| Compound | Symmetry | Theory | Remark | Result |
|---|---|---|---|---|
| Rb2CdP2O7 | P21/c | r²SCAN+rVV10 | - | total spin moment per formula unit 0.00 μB |
| rhombohedral chromium titanium zirconium nitride CrTi₅ZrN₇ | R3m | r2SCAN | another spin order may be lower | total magnetic moment per formula unit 2.24 μ_B |
| monoclinic intermetallic Ca₃Pr₂Pb₄ | P2₁/c | r2SCAN | 4f moments left out | net moment 0.00 μB/formula unit |
| tetragonal Rb₂MoOCl₅ | I4mm | OFR2 | other calculations of this phase find no net moment | net magnetic moment 1.00 μB per formula unit |
| Cu2Sb-type diiron arsenide | - | r2SCAN | - | net moment per formula unit 3.40 μB |
| Mg3N2 | R-3c | PBE | - | net moment per formula unit 0.00 μB |
| rhombohedral Cs₂SrTaO₃F₃ | R3m | r2SCAN | - | total magnetic moment 0.00 μB/formula unit |
| hexagonal NdBeON | P6₃mc | r2SCAN | 4f moments left out | net moment 0.00 μB/formula unit |